Calculated properties

We ran DFT-r2SCAN on orthorhombic YSc₂Ni (Pnma) and found that its energy above hull (E_hull) is 23 meV/atom, its cohesive energy per atom is 4.44 eV atom⁻¹, its DOS(E_F) is 0.67 per eV per atom, its unrenormalised electronic heat capacity coefficient is 6.36 mJ/(mol K²) and its crystal density is 4.37 g/cc. We ran PBEsol+DMFT on the (110) face of tetragonal Ni₃Cu (P4/mmm) (3.5 Å film) and found that its γ is 157.24 mJ/(mol K²). We ran PBEsol+DMFT on cubic RhSn (P2₁3) (at 3 GPa) and found that its γ is 1.352 mJ/(mol K²). When HfTiNi6 (P-6m2) is calculated with PBEsol+DMFT, the γ is 10.104 mJ/(mol K²). We ran PET-OMAD-S (machine-learned potential) on K3As (P63/mmc) and found that its minimum optical phonon frequency ω_min at the Γ point (imaginary modes negative) is 45.22 cm^-1, its mean linear expansion coefficient α at 300 K is 40.06 ppm/K, its linear thermal expansivity normal to the c-axis at 300 K is 45.63 ppm/K, its linear expansion coefficient α_∥c at 300 K is 28.92 ppm/K, its heat-capacity-weighted average of the mode Grüneisen parameters at 300 K is 1.443 and its heat capacity C_p at 300 K is 103.16 J/(mol K). When tetragonal Sc₂TiAlO (P4/mmm) is calculated with PBEsol+DMFT, the γ is 11.255 mJ/(mol K²). We ran PBEsol+DMFT on orthorhombic TiIrPtFe (Pmmm) and found that its γ is 43.36 mJ/(mol K²). When trigonal Rh₇Ni₂ (P-31m) is calculated with PBEsol+DMFT, the γ is 53.874 mJ/(mol K²). When monoclinic ScMn₂Pt₃ (C2/m) is calculated with DFT-r2SCAN, the energy above hull (E_hull) is 41 meV/atom, the cohesive energy per atom is 5.50 eV atom⁻¹, the DOS(E_F) is 0.27 per eV per atom, the unrenormalised electronic heat capacity coefficient is 3.78 mJ/(mol K²), the crystal density is 12.91 g/cc and the ΔH_f (incl. SOC) is -0.883 eV atom⁻¹. We ran r2SCAN+rVV10 on 80Al₂O₃-20Li₂O glass (mol%) (remark: a learned potential made the glass) and found that its vibrational entropy at 300 K is 1.62 k_B per atom and its E_ZPE is 89.2 meV/atom. We ran DFT-r2SCAN on NbV2B4 (Immm) and found that its energy above hull (E_hull) is 13 meV/atom, its cohesive energy per atom is 6.64 eV atom⁻¹, its DOS(E_F) is 0.37 per eV per atom, its unrenormalised electronic heat capacity coefficient is 6.02 mJ/(mol K²) and its crystal density is 6.19 g/cc. When orthorhombic Ba₃SrTe₄ (Cmmm) is calculated with r2SCAN+rVV10, the C_V,m at 50 K is 123.2 J/(mol K), the C_V,m at 100 K is 175.2 J/(mol K), the C_V,m at 200 K is 192.8 J/(mol K), the C_V,m at 298 K is 196.8 J/(mol K), the C_V,m at 600 K is 198.4 J/(mol K) and the C_V,m at 1000 K is 199.2 J/(mol K).